| compound | symmetry | method | unit-cell volume [Å³] | number of atoms in the cell |
|---|---|---|---|---|
| C16H12O2S | P-1 | r2SCAN+rVV10 | 598.9 | 62 |